Calculated properties

C4H4FN3O in P21/c, at 4 GPa / HSE06+D3 / calculated direct band gap 4.381 eV
VPd6Zn in P4/mmm / r²SCAN / Néel temperature 229 K / magnetic transition temperature from mean-field theory (MFT) 341 K / Weiss temperature -223 K / magnon bandwidth W 177 meV / maximum magnon velocity 62 km/s
ZnSe, K migration by the interstitial mechanism, zinc-blende, charge +1 / r²SCAN (remark: this method missed its lab check) / Em (3D) 0.70 eV
LaAuGa in Imm2, (001) surface, ending in half a plane of Au over 2 Ga and, on the other side, ending in half a plane of Au over La / r²SCAN / averaged surface energy E_surf 1.32 J m-2 / mean direction-averaged surface stress (tensile positive) 0.4 N/m
Mg2TeSe in R3m / r2SCAN+rVV10 and r2SCAN / Raman shift Δν̃ of the most intense peak 145 cm^-1 / percent area of the most intense Raman band 42 / absolute Raman scattering efficiency of the strongest line 53 ×10⁻⁹ per cm per sr / total Raman scattering efficiency 130 ×10⁻⁹ per cm per sr / average electronic dielectric constant 4.67
Hf in Cmcm / r²SCAN / 44 component of the elastic stiffness tensor in Voigt notation 59.6 GPa / 55 component of the elastic stiffness tensor in Voigt notation 66.8 GPa / 66 component of the elastic stiffness tensor in Voigt notation 38.6 GPa
Mg2CdZnSe4 in I-42m, Mg vacancy / HSE06 (remark: further charges may be stable) / (+2/0) thermodynamic transition level above the valence band edge 0.68 eV / (+2/0) thermodynamic transition level below the conduction band edge 2.04 eV / (0/-2) thermodynamic transition level above the valence band edge 1.22 eV / (0/-2) thermodynamic transition level below the conduction band edge 1.49 eV
BaCaAu2Zn2 in P-3m1 / r²SCAN / density of electronic states g(E) within roughly 0.2 eV on either side of the Fermi level 0.573 states/eV per atom
Ba5Sc6O14 in Cmc21 / r²SCAN (remark: signs depend on the cell's orientation) / electronic term of the EO tensor element r42 0.40 pm/V / electronic term of the EO tensor element r13 -0.47 pm/V / electronic term of the EO tensor element r51 -0.47 pm/V / electronic term of the EO tensor element r23 0.40 pm/V / electronic term of the EO tensor element r33 0.03 pm/V
WMo2Se2S4 in P-6m2 / r2SCAN+rVV10 / E_above_hull 41 meV per atom / cohesive energy (E_coh) 5.08 eV/atom / D_calc 6.27 g/cm3 / formation enthalpy with spin-orbit coupling -0.838 eV/atom
BaNiF6 in R-3m, +3% biaxial strain parallel to (0001) / r2SCAN-L (remark: doubtful) / electron effective mass 2.38 m_e
CaZn2As2 in P-3m1, interstitial As / r2SCAN with HSE06 band edges / PL band width W(300 K) for electron capture by the 0 state 0.27 eV
EuPdP in P63/mmc, (11-20)-oriented surface, 4.1-Å-thick slab / r²SCAN / surface energy per unit area 1.25 J m-2
InAsO4·H2O in P-1 / r²SCAN / maximum phonon frequency 3435 cm^-1 / frequency of the uppermost LO branch as q → 0 3435 cm^-1 / mean vibrational frequency 676 cm^-1 / θD (from mean phonon frequency) 1297 K / maximum phonon gap 1707 cm^-1 / zero-point vibrational energy 125.8 meV per atom
Zr5Sb3S in P63/mcm / r²SCAN / imaginary part of the interband dielectric function averaged over 800–2500 nm 38.9 / volume-normalized absorption cross-section of a small spherical particle in water, averaged over λ = 700–1350 nm 4.4 μm² per μm³ / volume-normalized absorption cross-section of a small spherical particle in water, averaged over λ = 400–700 nm 17.4 μm² per μm³
Zr6SbN in R-3 / r²SCAN / zirconium electric field gradient (Vzz) 7.54 ×10²¹ V/m² / electric field gradient asymmetry η at the zirconium nucleus 0.75 / magnitude of the Zr quadrupole coupling constant 32.1 MHz / highest nuclear quadrupole resonance frequency of zirconium 8.84 MHz / antimony electric field gradient (Vzz) 6.62 ×10²¹ V/m² / electric field gradient asymmetry η at the antimony nucleus 0.00
Ge5Si11 in Cm, N incorporated on the Ge sublattice, 2a site at (0.53, 0, 0.61) / HSE06 / (+1/0) thermodynamic transition level above the valence band edge 0.16 eV / donor ionization energy (+1/0) 0.89 eV / acceptor ionization energy (0/-1) 0.73 eV / (0/-1) thermodynamic transition level below the conduction band edge 0.32 eV
NaCl-type RhH / r²SCAN / d ln M/d ln V 0.92 / bulk modulus −V(∂P/∂V) 242 GPa
MoN in Pnma, (001) surface, ending in N over Mo / r²SCAN / directionally averaged tensile surface stress -4.6 N/m
Bi2(SO4)3 in P21/c / r²SCAN / number of 6s electrons per bismuth atom in filled states 1.9 / band center ε_6s − E_VBM of occupied Bi states -8.01 eV / number of 6p electrons per bismuth atom in filled states 1.1 / band center ε_6p − E_VBM of occupied Bi states -5.42 eV / number of 3p electrons per sulfur atom in filled states 1.2 / band center ε_3p − E_VBM of occupied S states -6.21 eV
K2Ca6Si4O15 in P2/c, P incorporated on the Si sublattice, Wyckoff position 4g (0.27, 0.25, 0.93), chemical potential limit giving the lowest defect formation energy / r2SCAN with HSE06 band edges / formation energy (EF = Eg/2) 0.00 eV
MgBePb2As4 in I-4 / r²SCAN (remark: without LO-TO splitting) / maximum zone-center phonon frequency (no LO-TO splitting) 487 cm^-1
SrCa3Ag6In2 in R3m / r2SCAN+SOC / calculated bandgap energy 0.00 eV
Sc4CP in C2/c / r²SCAN / net magnetization 0.12 Bohr magnetons per atom